DFT results

rSCAN gives the Nb-Ru-Bi compound NbRuBi (F-43m) a cell volume of 246.3 Å³ and a number of formula units Z of 4.
r²SCAN predicts that LaNiNb2O7Br (P4/mmm) has a cell volume V (12 atoms) of 174.9 Å³.
GGA-PBE predicts that BiAsO4 (bismuth arsenate) (I41/a) has a unit cell volume of 317.1 Å³ and a number of formula units Z of 4.
GGA-PBEsol gives Zn3SnSe2Te2 (R3m) a unit cell volume (hexagonal axes) of 533.7 Å³ and a number of formula units Z of 3.
r2SCAN+U predicts that CaMn(PO4)2 (C2/m) has a unit cell volume (Z = 2) of 277.2 Å³ and a volume per atom of 11.55 Å³.
r2SCANh predicts that Mg8Cd15SiS24 (P1) has a cell volume V (Z = 1) of 1165 Å³.
r²SCAN predicts that the lanthanum palladium antimonide LaPdSb (F-43m) has a unit cell volume of 318.5 Å³ and a number of atoms in the cell of 12.
r2SCAN+rVV10 gives In2Ga3As3S3 (Pmm2) a cell volume V (Z = 1) of 269.1 Å³.